1. K2Na2PoSe (P4/nmm): PET-MAD-S 1.6+D3(BJ) (machine-learned potential) bulk modulus K 20 GPa
2. LaNiIrSn2 (P4/nmm): r2SCAN meta-GGA bare plasma frequency ω_pl 3.70 eV, √⟨v_F²⟩ 5.01 ×10⁵ m/s, λ × ρ_0 18.8 ×10⁻¹⁶ Ω m², minimum unscreened plasma frequency 2.85 eV, largest intraband plasma frequency 4.06 eV, resistivity–mean free path product along the best axis 15.7 ×10⁻¹⁶ Ω m²
3. Ca2Pd2As (Immm): r2SCAN meta-GGA bandwidth of hyperbolic dispersion 1.15 eV, interband ε_2 averaged over 800–2500 nm 8.6
4. Ca3MgMnO6 (R-3c): r2SCAN+U valence-band separation E_v1 − E_v2 within the VBM spin channel 0.03 eV
5. TlCuPdCl6 (C2): r2SCAN+rVV10 electron band mass 2.30 m0
6. Ba2GaHP4O14 (P-1), hole carriers: HSE06 with spin–orbit coupling Seebeck coefficient (1e+18 cm⁻³ doping, 900 K) 804 μV/K, Seebeck coefficient (1e+19 cm⁻³ doping, 900 K) 605 μV/K, Seebeck coefficient (1e+20 cm⁻³ doping, 900 K) 407 μV/K, Seebeck coefficient (1e+21 cm⁻³ doping, 900 K) 208 μV/K
7. Mg3Al2N4 (C2/c), T = 300 K: r2SCAN meta-GGA lattice thermal conductivity κ_L 9.2 W/(m·K), isotopically pure lattice thermal conductivity 9.3 W/(m·K), lattice thermal conductivity at a grain size of 100 nm 6.2 W/(m·K), lattice thermal diffusivity (D_lat) 3.5 mm²/s, ρc_v 2.67 MJ/(m³ K), specific-heat-weighted anharmonic phonon linewidth in percent of frequency 1.9
8. YPtAs (P63/mmc): r2SCAN with spin–orbit coupling (remark: The undoped crystal's own electrons and holes change the coefficient by 10 μV/K or more up to 10²¹ per cm³ at 300 K, up to 10²¹ at 600 K and up to 10²¹ at 900 K, and the second set's often at heavier doping and lower temperature too. Those values, of which some even have their sign reversed, hang on the overlap, and on giving electrons and holes the same relaxation time. r2SCAN can close a real gap) 300 K conductivity-to-relaxation-time ratio (undoped) 180 ×10¹⁸ per Ω m s, 600 K conductivity-to-relaxation-time ratio (undoped) 170 ×10¹⁸ per Ω m s, 900 K conductivity-to-relaxation-time ratio (undoped) 170 ×10¹⁸ per Ω m s